Computed values

| formula | symmetry | method | remark | energy of mixing from Ba3Mn2O8 and Sr3Mn2O8 in the R-3m structure [meV/atom] |
|---|---|---|---|---|
| Mn2Sr2BaO8 | R3m | HSE06 | doubtful: the cell and its end members may not have kept one structure | 14.29 |